{"compound": "PdNi2In", "space_group": "P4/mmm, #123", "method": "PET-OMat-S (machine-learned potential)", "volume of the conventional unit cell [Å³]": 56.81, "number of atoms in the cell": 4, "volume per atom [Å³]": 14.20}
{"compound": "Sc3Zr3In2", "space_group": "R-3m, #166", "method": "r2SCAN meta-GGA", "volume of the conventional unit cell (hexagonal axes, Z = 3) [Å³]": 542.6, "volume per atom [Å³]": 22.61}
{"compound": "ReO3-type tungsten(VI) oxide", "method": "DFT (PBE)", "volume of the conventional unit cell (Z = 1) [Å³]": 56.38}
{"compound": "AgCuIn2S4", "space_group": "I-4, #82", "method": "PET-OMAD-S (machine-learned potential)", "volume of the conventional unit cell [Å³]": 356.3, "number of formula units Z": 2}
{"compound": "LaSeBr", "space_group": "Pnma", "method": "MACE-MPA-0 (machine-learned potential)", "volume of the conventional unit cell [Å³]": 334.3, "number of formula units Z": 4}
{"compound": "CuPt-ordered InGaAs2", "method": "PET-MAD-S 1.6+D3(BJ) (machine-learned potential)", "volume of the conventional unit cell (hexagonal axes) [Å³]": 303.0, "number of formula units Z": 3}
{"compound": "CAS2", "space_group": "P-3c1, #165", "method": "MACE-MPA-0 (machine-learned potential)", "volume of the conventional unit cell [Å³]": 345.1, "number of formula units Z": 2, "volume per atom [Å³]": 13.27}
{"compound": "chalcopyrite LiInTe2", "space_group": "I-42d", "method": "PET-OMat-S (machine-learned potential)", "volume of the conventional unit cell (Z = 4) [Å³]": 546.3, "volume per atom [Å³]": 34.14}
{"compound": "AuTi3Cl5", "space_group": "Cm, #8", "method": "rev-vdW-DF2", "volume of the conventional unit cell (Z = 2) [Å³]": 339.8, "volume per atom [Å³]": 18.88}
{"compound": "NaNpSbO6", "space_group": "P312", "method": "r2SCAN meta-GGA", "volume of the conventional unit cell (Z = 1) [Å³]": 128.6}
{"compound": "LiNbO3-type manganese metastannate", "method": "rigid-ion Morse (force field)", "volume of the conventional unit cell (hexagonal axes) [Å³]": 354.2, "number of atoms in the cell": 30}
{"compound": "cesium tetraiodozincate", "space_group": "Pnma, #62", "method": "r2SCAN meta-GGA", "volume of the conventional unit cell [Å³]": 1340, "number of formula units Z": 4, "volume per atom [Å³]": 47.86}
{"compound": "Ga2In4N3As3", "space_group": "Pmm2, #25", "method": "PET-OMAD-S (machine-learned potential)", "volume of the conventional unit cell (Z = 1) [Å³]": 234.5, "volume per atom [Å³]": 19.54}
{"compound": "Pb2NbSnO6", "space_group": "P4/mmm, #123", "method": "r2SCAN meta-GGA", "volume of the conventional unit cell [Å³]": 136.3, "number of atoms in the cell": 10, "volume per atom [Å³]": 13.63}
{"compound": "VNICl3", "space_group": "P-1", "method": "PET-OMAD-S+D3(BJ) (machine-learned potential)", "volume of the conventional unit cell [Å³]": 284.3, "number of atoms in the cell": 12, "volume per atom [Å³]": 23.69}
{"compound": "RuIr3", "space_group": "P-6m2, #187", "method": "BEEF-vdW", "volume of the conventional unit cell (4 atoms) [Å³]": 57.97, "volume per atom [Å³]": 14.49}
{"compound": "SnSi2O6", "space_group": "C2, #5", "method": "DFT (PBEsol)", "volume of the conventional unit cell (18 atoms) [Å³]": 254.7}
{"compound": "CuNiGe4", "space_group": "R-3m", "method": "AM05", "volume of the conventional unit cell (hexagonal axes, Z = 3) [Å³]": 287.2}
{"compound": "HfVNbN3", "space_group": "Imm2, #44", "method": "PET-MAD-S 1.6 (machine-learned potential)", "volume of the conventional unit cell [Å³]": 126.0, "number of atoms in the cell": 12}
{"compound": "Mn4Co3Fe", "space_group": "P4/mmm, #123", "method": "r2SCAN meta-GGA", "remark": "doubtful", "volume of the conventional unit cell (8 atoms) [Å³]": 93.02, "volume per atom [Å³]": 11.63}
{"compound": "HgAlGaSe4", "space_group": "I-4, #82", "method": "PET-MAD-S 1.6 (machine-learned potential)", "volume of the conventional unit cell [Å³]": 366.7, "number of formula units Z": 2, "volume per atom [Å³]": 26.19}
{"compound": "SrCaNb2O6", "space_group": "Fm-3m, #225", "method": "MACE-MPA-0 (machine-learned potential)", "volume of the conventional unit cell [Å³]": 534.7, "number of formula units Z": 4, "volume per atom [Å³]": 13.37}
{"compound": "zirconium monohydride", "space_group": "R-3, #148", "method": "r2SCAN meta-GGA", "volume of the conventional unit cell (hexagonal axes, 48 atoms) [Å³]": 598.6}
{"compound": "Ba3In2PuO9", "space_group": "P-3m1, #164", "method": "r2SCAN+U", "volume of the conventional unit cell (15 atoms) [Å³]": 229.8}